compound; space group; theory; mass per unit volume [g/cm^3]; total magnetic moment without the Dy 4f contribution [μB per formula unit]; observed
CeDyS3; P21/m, no. 11; r2SCAN meta-GGA; 5.65; 1; CeDyS3 (Gd2S3 type, Pnma): density 5.98 g/cm³ (X-ray density, X-ray diffraction)